crystal  symmetry  system  method  remark  theoretical VBM–CBM gap [eV]
Cs2Al2P2S  C2/m  -  HSE12s+SOC  -  2.56
Sn3Si2  R-3m  +2% biaxial strain in the (0001) plane  vdW-DF-C09  -  0.00
Ga2S2Te  Immm  -  HSE  -  0.00
ordered AlP0.5As0.5  P3m1  uniaxially strained by +3% along [0001]  EV93  -  1.94
K2NaGeOF5  I4mm  +0.75% biaxial strain in the (110) plane  GW (G0W0@r2SCAN)  -  7.26
(010) ordered Bi2S2.5Se0.5 surface  C2/m  d_slab = 8.1 Å  GGA-PBEsol  -  0.73
NdPdSn  P-62m  -  r²SCAN  4f levels left out  0.00
KCO2H  Cmcm  under biaxial strain of -1% in the (100) plane  r2SCANh  -  5.82